Calculated properties

According to r2SCAN+rVV10, CdCsBrCl<sub>2</sub> [P4/mmm, no. 123] has an E_above_hull of 12 meV atom⁻¹, a cohesive energy per atom of 2.97 eV per atom and a density ρ of 4.39 g/cc. At the r²SCAN level, Zr<sub>4</sub>SbN<sub>2</sub>S [P-6m2, no. 187] (remark: metallic, and in good metals electrons carry most of the heat) shows an electronic part of the thermal conductivity at room temperature derived from the electrical resistivity via the W–F law of 24 W/(m K), a K/μ of 1.76, a compressional wave velocity of 6.42 km s⁻¹, a transverse sound velocity of 3.65 km s⁻¹, a mean sound velocity v<sub>m</sub> of 4.06 km s⁻¹, a Θ<sub>D</sub> of 477 K and a minimum lattice thermal conductivity of 1.2 W/(m K). At the r2SCAN+U level, CaMgMnCl6 [P42nm] shows a mean atoms-in-molecules (AIM) charge on Ca of 1.61 e, a mean atoms-in-molecules (AIM) charge on Mg of 1.75 e, a mean atoms-in-molecules (AIM) charge on Mn of 1.48 e and a mean atoms-in-molecules (AIM) charge on Cl of -0.81 e. At the r²SCAN level, Cr<sub>4</sub>GeC<sub>2</sub>As [P-6m2, no. 187] shows a calculated E<sub>g</sub> of 0.00 eV.